Calculated properties

Task: estimate the HSE06 + spin-orbit coupling result for holes in HfZr3O8 in P1.
Answer: peak relaxation-time-normalized power factor at room temperature 12 ×10¹⁰ W/(m K² s), peak relaxation-time-normalized power factor at 600 K 32 ×10¹⁰ W/(m K² s) and peak relaxation-time-normalized power factor at 900 K 45 ×10¹⁰ W/(m K² s)

Q: What does r2SCAN meta-GGA give for the (105) facet of tetragonal Ru₂V₂Ti in I4/mmm, No. 139?
A: The E_vac − E_F is 4.58 eV.

Task: estimate the DFT-LDA result for a Ga_{Ni} center in cubic NiTi₂ in Fd3̄m, No. 227 (1 out of 8) (remark: doubtful: it includes the strain energy of another functional's geometry).
Answer: energy of substitution -0.11 eV

Q: What does r2SCAN meta-GGA give for orthorhombic In₈Zn₃Ca₃ in Immm, No. 71?
A: The volume is 23.8 Å^3/atom.